DFT (PBEsol) run on PtIn2SnO6 in R3 finished: cell volume V (hexagonal axes) = 383.7 Å³, number of atoms in the cell = 30
r2SCAN meta-GGA run on FeNi2Pt3 in Cmmm finished: volume of the conventional unit cell = 321.4 Å³, number of atoms in the cell = 24
PET-MAD-S 1.6 (machine-learned potential) run on TiGe in P63/mmc finished: cell volume V (4 atoms) = 87.03 Å³
r2SCAN meta-GGA run on Al2Se3 in I41md finished: cell volume = 555.9 Å³, number of atoms in the cell = 20
r2SCAN meta-GGA run on Ni5Pt6Si in Cmmm finished: unit-cell volume (Z = 2) = 315.2 Å³
vdW-DF-C09 run on Ga5P3As2 in R3m finished: conventional cell volume (hexagonal axes) = 651.1 Å³, number of formula units Z = 3
r2SCAN meta-GGA run on GaGe2Sb in I-42d finished: cell volume V (16 atoms) = 416.5 Å³, volume per atom = 26.03 Å³
HSE06 hybrid DFT run on Al2GaInP4 in Amm2 finished: unit cell volume (16 atoms) = 347.3 Å³
r2SCAN meta-GGA run on LiY4AlSi2 in Pmm2 finished: unit cell volume = 189.0 Å³, number of formula units Z = 1, volume per atom = 23.62 Å³
r²SCAN+rVV10 run on Cu3Ti3Sb4 in Cmcm finished: unit-cell volume = 739.6 Å³, number of atoms in the cell = 40
r2SCAN meta-GGA run on Cr2B in I4/mcm finished: unit cell volume = 110.8 Å³, number of formula units Z = 4
DFT (PBEsol) run on AgTaO3 in Pm-3m finished: conventional cell volume (Z = 1) = 61.86 Å³, volume per atom = 12.37 Å³
r2SCAN meta-GGA run on Zn23Cr7HfGeN32 in Cm finished: unit cell volume (Z = 2) = 1466 Å³, volume per atom = 11.45 Å³
r²SCAN+rVV10 run on FeNi2Cl7 in P-1 finished: unit cell volume = 417.4 Å³, number of formula units Z = 2, volume per atom = 20.87 Å³
r²SCAN+D3(BJ) run on AlSb in P42/mnm finished: unit cell volume (Z = 4) = 244.1 Å³, volume per atom = 30.51 Å³
DFT (PBE) run on TiBrCl in F-43m finished: unit cell volume = 271.0 Å³, number of atoms in the cell = 12
TM run on AlB2-type CrB2 finished: cell volume V = 22.76 Å³, number of formula units Z = 1
rev-vdW-DF2 run on TaWS4 in P-6m2 finished: volume of the unit cell (6 atoms) = 111.9 Å³
PET-OMAD-S (machine-learned potential) run on TlAgS in Pnma finished: cell volume = 273.6 Å³, number of formula units Z = 4
ADP (force field) run on Ta7Cu6 in R-3m finished: conventional cell volume (hexagonal axes, Z = 3) = 609.4 Å³
DFT (PBEsol) run on InNaBa2 in Fm-3m finished: unit cell volume = 630.1 Å³, number of atoms in the cell = 16
r2SCAN meta-GGA run on Pd5Pt2Fe2Mn in P4/mmm finished: unit cell volume (Z = 1) = 145.3 Å³
r2SCAN meta-GGA run on CaSrH4 in Pnma finished: volume of the conventional unit cell = 319.4 Å³, number of formula units Z = 4
optB86b-vdW run on MoWSi4 in P4/mmm finished: volume of the unit cell = 81.45 Å³, number of formula units Z = 1